{"formula": "monoclinic ZrTaO4", "sg": "#14", "xc": "r²SCAN", "cohesive energy with spin-orbit coupling [eV/atom]": 7.28}